{"compound": "AcCu₂F₈Na", "space_group": "I422", "method": "DFT-r2SCAN", "net magnetization [μB per atom]": 0.00}
{"compound": "BaTi(AsO4)2", "space_group": "C2/m", "method": "DFT-r2SCAN", "DOS effective mass m_d* of the conduction band [m0]": 2.7, "N_c at 300 K [cm⁻³]": 1.1e+20, "energy of the next conduction band above the lowest one [eV]": 0.41, "hole mass [m0]": 2.5, "m*_DOS,h [m0]": 6.0, "N_v at 300 K [cm⁻³]": 3.7e+20}
{"compound": "CuPd₆Sc", "space_group": "P4/mmm", "method": "DFT-r2SCAN", "worst-axis resistivity scaling figure of merit ρ_0 × λ [×10⁻¹⁶ Ω m²]": 12.1}
{"compound": "GaSeS", "space_group": "P1", "method": "r²SCAN+rVV10 shifted to the HSE06 gap", "n(589 nm) at 43° from c": 2.57, "index of refraction at 589 nm along a principal axis tilted 48° from b": 2.66, "index of refraction at 589 nm along a principal axis tilted 47° from b": 3.27}
{"compound": "Ta2NbRuPt2", "space_group": "Pmma", "method": "DFT-r2SCAN", "Nb NQCC (absolute value) [MHz]": 29.4, "highest nuclear quadrupole resonance frequency of niobium [MHz]": 4.91, "V_zz(Ru) [×10²¹ V/m²]": -6.21, "asymmetry parameter of the electric field gradient at Ru": 0.16, "Ru NQCC (absolute value) [MHz]": 69.0, "highest nuclear quadrupole resonance frequency of ruthenium [MHz]": 20.6}
{"compound": "HfNiPdZn", "space_group": "F-43m", "method": "DFT-r2SCAN", "compression modulus [GPa]": 166}
{"compound": "Pb2V5O12", "space_group": "P2/c", "method": "r²SCAN+U", "antiferromagnetic ordering temperature [K]": 18, "magnetic ordering temperature in the mean-field approximation [K]": 48, "Weiss constant θ [K]": 6.4, "width of the magnon spectrum [meV]": 43, "max. magnon speed [km/s]": 6.1, "spin-wave velocity along the slowest direction [km/s]": 0.88}
{"compound": "As₂NaRbSn₂", "space_group": "P3m1", "method": "r²SCAN+rVV10", "electron effective mass m* [m0]": 0.26}